* TlCeGeS4 (space group P-1): r2SCAN+rVV10 electron effective mass in a direction tilted 3 degrees from the a axis 3.9 mₑ, effective electron mass at 8° to the b* axis 8.2 mₑ, electron effective mass along a direction 8° from [001] 10 mₑ
* LaYRh (space group P21/c): DFT-r2SCAN L* (CIELAB colour) 75, CIE a* 5, b* value 8, CIE 1976 a,b chroma 9